Computed values

| formula | space group | theory | conventional cell volume (18 atoms) [Å³] |
|---|---|---|---|
| LiB3O5 | #4 | DFT (PBE) | 134.5 |